First-principles data

[PET-MAD-S 1.6 (machine-learned potential)] ZrNiGa in P-62m: volume of the unit cell (Z = 3) = 140.7 Å³
[r2SCAN] CaMnO3 in I4/mcm: unit cell volume (20 atoms) = 204.8 Å³
[r2SCANh] LiAg7Ga8O16 in P1: unit cell volume = 424.3 Å³, number of atoms in the cell = 32
[HISS] TaNbNi in Ima2: unit cell volume (12 atoms) = 184.3 Å³, volume per atom = 15.35 Å³
[r2SCAN] Pd9PtAl2 in P4/mmm: unit cell volume = 175.8 Å³, number of formula units Z = 1
[PBEsol] monoclinic KO₃Cl: unit-cell volume (Z = 2) = 172.5 Å³
[PBEsol] HfZrN₂ in P3̄m1: volume of the unit cell (4 atoms) = 48.25 Å³
[r2SCAN+rVV10] B2 SnTe: cell volume = 57.42 Å³, number of atoms in the cell = 2
[PBEsol] RuAl₃ in Pmmn: cell volume (8 atoms) = 120.6 Å³
[r2SCAN+rVV10] TaNi₅ in C2/m: unit-cell volume (12 atoms) = 136.4 Å³
[r2SCAN] MoRu3 in P63/mmc: unit-cell volume = 111.7 Å³, number of formula units Z = 2
[PBEsol] Cd₄SSeTe₂ in R3m: unit cell volume (hexagonal axes) = 725.2 Å³, number of formula units Z = 3
[MS2] Rb2SiF6 in Fm-3m: conventional cell volume = 603.8 Å³, number of formula units Z = 4
[PBEsol] TaP in Pnma: volume of the conventional unit cell = 125.6 Å³, number of atoms in the cell = 8
[r2SCAN+rVV10] Ba₄NI₄F in Pban: volume of the conventional unit cell = 722.8 Å³, number of atoms in the cell = 20
[r2SCAN] SrYPt₂ in Amm2: unit cell volume (8 atoms) = 192.5 Å³